According to DFT (r2SCAN), Ta incorporated on the Zr sublattice in Na$_2$ZrTeO$_6$ (space group R$\bar{3}$, no. 148) (1 out of 4) has a power reflection coefficient at 589 nm of 8.403 %, a n(589 nm) of 1.815, an optical extinction coefficient at a wavelength of 589 nm of 0.042, a n(193 nm) of 2.047 and an optical extinction coefficient at a wavelength of 193 nm of 1.103.

At the DFT (PBEsol) level, HfVNi2Ge2 (space group Pmm2) (2 + 2 superlattice) shows a power reflection coefficient at 589 nm of 49.11 %, a n(589 nm) of 3.649, an optical extinction coefficient at a wavelength of 589 nm of 2.659, a n(193 nm) of 1.708 and an optical extinction coefficient at a wavelength of 193 nm of 2.329.

According to DFT (PBEsol), Pd2In3 (space group P-3m1) (+2.4% biaxial strain in the (0001) plane, other dimensions held) has a power reflection coefficient at 589 nm of 60.94 %, a n(589 nm) of 2.809, an optical extinction coefficient at a wavelength of 589 nm of 3.776, a n(193 nm) of 1.103 and an optical extinction coefficient at a wavelength of 193 nm of 1.953.

At the AK13 level, 2H graphite (C) shows a power reflection coefficient at 589 nm of 26.30 %, a n(589 nm) of 2.398, an optical extinction coefficient at a wavelength of 589 nm of 1.212 and a n(193 nm) of 0.843. Experiment gives it a refractive index of 2.5 (graphite, at 589 nm).